Calculated properties

* orthorhombic CdHg2S2Se in Cmc2_1: Stillinger-Weber (force field) volume of the unit cell (Z = 4) 623.2 Å³, volume per atom 25.96 Å³
* α-manganese dioxide: DFT-r2SCAN (remark: not the ground state) unit cell volume 270.1 Å³, number of atoms in the cell 24, volume per atom 11.26 Å³
* TbTm2NbO7 in Cm: DFT-PBE unit cell volume (Z = 2) 291.9 Å³, volume per atom 13.27 Å³
* cubic barium stannate: revTPSS unit cell volume 71.80 Å³, number of formula units Z 1
* rock-salt tantalum carbide in Fm-3m: DFT-PBE unit cell volume (8 atoms) 89.88 Å³
* rhombohedral Mg2NiCu3 in R-3m: SevenNet-0 (machine-learned potential) unit cell volume (hexagonal axes, 18 atoms) 253.7 Å³
* hcp Hf in P63/mmc: DFT (LDA) unit cell volume 41.82 Å³, number of atoms in the cell 2
* triclinic C20H14N6PdS4 in P-1: r2SCAN+rVV10 unit cell volume (45 atoms) 515.2 Å³, volume per atom 11.45 Å³